Simulation summary

| formula | space group | theory | volume of the unit cell (Z = 1) [Å³] |
|---|---|---|---|
| Ge2PbSiN4O2 | P1 | PBEsol+D3(BJ) | 139.4 |